First-principles data

r2SCAN+rVV10 gives ordered Cd0.5Zn0.5Se (space group P3m1) a mean Bader effective charge QB of Cd of 0.80 e, a mean Bader effective charge QB of Zn of 0.85 e and a mean Bader effective charge QB of Se of -0.82 e. rev-vdW-DF2 predicts that AlGa3TeSe2S (space group Pm) (remark: doubtful: it includes the strain energy of another functional's geometry) has an E_form of -0.56 eV/atom. HSE06 + spin-orbit coupling gives zirconium(IV) selenide (space group P63mc) an intrinsic charge-carrier density (ni, 600 K) of 1.9e+16 cm⁻³ and an intrinsic charge-carrier density (ni, 900 K) of 7.3e+17 cm⁻³. r2SCAN+rVV10 gives C10H8ClN (space group Pca21) an electron DOS effective mass of 6.6 m_0, a 300 K effective density of conduction-band states NC of 4.2e+20 cm⁻³, a splitting between the lowest and second-lowest conduction bands of 0.00 eV, an effective mass of a hole (m*h) of 6.6 m_0, an effective hole mass for density of states calculations of 10 m_0 and a 300 K effective density of valence-band states NV of 8.2e+20 cm⁻³. DFT-HSE06 gives Ti2Al (space group P63/mmc) a lowest zone-center optical phonon frequency (negative if imaginary) of 121.5 cm⁻¹. r2SCAN+U predicts that CaMnTi(PO4)3 (space group Cc) has a root-mean-square displacement of calcium atoms along a at 298 K of 0.123 Å, a √⟨u_b²⟩ of Ca at 298 K of 0.122 Å, a 298 K rms displacement ⟨u_c²⟩^(1/2) of calcium atoms of 0.088 Å, a root-mean-square displacement of manganese atoms along a at 298 K of 0.076 Å, a √⟨u_b²⟩ of Mn at 298 K of 0.080 Å and a 298 K rms displacement ⟨u_c²⟩^(1/2) of manganese atoms of 0.067 Å. DFT-PBEsol gives Fe6TlSn (space group P4/mmm) (at the lattice parameters of Fe6AlSn) a DOS within ~0.2 eV of EF of 0.760 states/eV per atom, an electron spin polarization in an energy window around EF of -31.65 %, a largest local spin magnetic moment μ_spin of 2.507 μ_B, a magnetocrystalline anisotropy per atom (positive favours an easy axis over an easy plane) of -0.007 meV/atom, a uniaxial magnetocrystalline anisotropy constant Ku (positive for easy axis) of -0.093 MJ/m³ and a local orbital moment on the most magnetic species of 0.051 μ_B. DFT-r2SCAN gives Na3Li4Sn2 (space group P-3m1) an ε1 at 633 nm of -2.0 and an optical dielectric constant (imaginary part, 633 nm) of 9.1. DFT-r2SCAN predicts that ZrIr2Zn (space group C2/m) has an E_form of -0.70 eV/atom. DFT-r2SCAN gives Cs3EuSb2O6 (space group P-3m1) an on-site magnetic moment m_Eu of 6.03 μ_B. r2SCAN+rVV10 shifted to the HSE06 gap gives Nb3TeBr3Cl4 (space group P3m1) a calculated absorption onset relative to the band gap of 0.00 eV, a photon energy hν at the 10 per micron onset of direct absorption of 1.90 eV, an α_direct at λ = 589 nm of 4.7 per μm and a limiting efficiency of a 0.5-micrometre-thick solar cell based on the direct absorption spectrum of 26.6 %. DFT-HSE06 predicts that Zr7Ir2B10 (space group Cmmm) has a K_HSE06 of 241 GPa, a modulus of rigidity from HSE06 of 197 GPa and an E (HSE06) of 464 GPa.